Sc2AlGe (space group P21/m)
functional: r²SCAN
ε2^inter(0.5 eV): 40
ε2^inter(0.75 eV): 31
ε2^inter(1 eV): 19
ε2^inter(1.25 eV): 16
ε2^inter(1.5 eV): 13
ε2^inter(2 eV): 14

Ta7Nb5 (space group Cmmm)
functional: r²SCAN
ε2^inter(3 eV): 18
ε2^inter(5 eV): 19